DFT results

Crystal, Space group, Theory, Result
Mn2Fe2IrPtAl2, P-4m2, r2SCAN, magnetisation 0.009 T; spin polarisation at Fermi level -12 %
orthorhombic BaVSeS2, "Amm2, no. 38", r2SCAN, magnetisation 0.10 T; spin polarisation at Fermi level 88 %
tetragonal HfZr2Ir, "I-42m, no. 121", r2SCAN, magnetisation 0.039 T; spin polarisation at Fermi level 6 %
triclinic Li3Co9O16, "P1, no. 1", r2SCAN+U, magnetisation 0.18 T
tetragonal CaCo2AsP, "I4mm, no. 107", r2SCAN, magnetisation 0.23 T; spin polarisation at Fermi level 21 %
Ca2AlWO6, P21/c, r2SCAN+U, magnetisation 0.11 T
rhombohedral Rb4Np3PuS8, "R-3m, no. 166", r2SCAN+rVV10, magnetisation 0.23 T
Ti2Fe2RhPtAl2, P-4m2, r2SCAN, magnetisation 0.022 T; spin polarisation at Fermi level 1 %
monoclinic CsZnCrSe3, "P21/m, no. 11", r2SCAN+rVV10, magnetisation 0.22 T
orthorhombic VCrNiIr, "Pmmm, no. 47", r2SCAN, magnetisation 0.32 T; spin polarisation at Fermi level -35 %
BaCuHgF6, C2, r2SCAN, magnetisation 0.077 T
rhombohedral MgTi2(PO4)3, "R-3c, no. 167", r2SCAN, magnetisation 0.053 T
TiTaFeIr, F-43m, r2SCAN, magnetisation 0.32 T; spin polarisation at Fermi level 60 %
monoclinic Li3PaPu2Se6, "C2/m, no. 12", r2SCAN, magnetisation 0.47 T; spin polarisation at Fermi level 100 %
orthorhombic NiRh2B, "Pnma, no. 62", r2SCAN, magnetisation 0.47 T; spin polarisation at Fermi level -56 %
cubic HfCo4Zn, "F-43m, no. 216", r2SCAN, magnetisation 0.86 T; spin polarisation at Fermi level -65 %